DFT results

trigonal In3FrCl8 (P-3m1)
functional: r2SCAN+rVV10
average volume per atom: 42.0 Å3/atom

cubic InPdTe (F-43m)
functional: r2SCAN meta-GGA
average QTAIM atomic volume of Pd: 20.1 Å3
average QTAIM atomic volume of In: 21.4 Å3
average QTAIM atomic volume of Te: 30.4 Å3